Simulation summary

Formula & Space group & Case & Functional & Result & lab value \\
\hline
Zr2Al3 & P4/m & - & r2SCAN & rigidity modulus 76.1 GPa; tensile modulus 185 GPa; Poisson's ratio 0.21; ρ 4.71 g/cm^3; B 107 GPa; A^U 0.39 & Zr2Al3 (Fdd2): density 4.7 g/cm³ (X-ray density) \\
Ba8RhAu3 & C222, orthorhombic & - & r2SCAN & single-crystal elastic constant C44 7.0 GPa; single-crystal elastic constant C55 9.6 GPa; single-crystal elastic constant C66 7.2 GPa & - \\
La5S7 & C2/m, monoclinic & - & r2SCAN+rVV10 & single-crystal elastic constant C11 111 GPa; single-crystal elastic constant C12 53.8 GPa; single-crystal elastic constant C13 56.1 GPa; single-crystal elastic constant C22 128 GPa; single-crystal elastic constant C23 43.2 GPa; single-crystal elastic constant C33 103 GPa & - \\
La2PdPt3Al4 & P-4m2, tetragonal & - & r2SCAN & enthalpy of formation -1.1 eV per atom & - \\
CdTeS (S content 62.9%) & F-43m, cubic & statistically disordered mixed crystal & HSE06 & computed band gap 1.6 eV & - \\
CaIr2Si & I4_1/amd, tetragonal & - & r2SCAN & mean Bader charge on calcium atoms 1.43 e; mean Bader charge on iridium atoms -1.40 e; mean Bader charge on silicon atoms 1.37 e & - \\
BiAsO4 & I4_1/a, tetragonal & - & r2SCAN & K/G 3.33; speed of sound (longitudinal) 5.13 km s⁻¹; transverse sound velocity 2.38 km s⁻¹; Debye velocity 2.68 km s⁻¹; Debye temperature 342 K; minimum phonon thermal conductivity 1.0 W/(m K) & - \\
TiGaAl2 & P4/mmm, tetragonal & - & r2SCAN & occupation n_3p per Al atom 2.1; DOS-weighted average of E − E_F over occupied Al 3p states -4.57 eV & - \\
SrLiP & P-6m2, hexagonal & - & PET-OMat-S (machine-learned potential) & enthalpy of formation -0.9 eV per atom & - \\
CaBi(AsO4)2 & I-4 & - & r2SCAN & ħω_p 1.60 eV; Fermi-surface rms average of v_F 1.51 ×10⁵ m/s; figure of merit ρ_0λ 31.6 ×10⁻¹⁶ Ω m²; minimum plasma frequency 0.97 eV; largest intraband plasma frequency 1.84 eV; product of bulk resistivity and mean free path (ρ_0λ) along the optimal axis 24.7 ×10⁻¹⁶ Ω m² & - \\
SeS & P1, triclinic & - & r2SCAN+rVV10 & single-crystal elastic constant C11 18.5 GPa; single-crystal elastic constant C12 8.0 GPa; single-crystal elastic constant C13 17.7 GPa; single-crystal elastic constant C22 16.8 GPa; single-crystal elastic constant C23 16.2 GPa; single-crystal elastic constant C33 102 GPa & - \\
Ti2MoC2 & C2/m, monoclinic & - & r2SCAN & bulk modulus B 196 GPa & - \\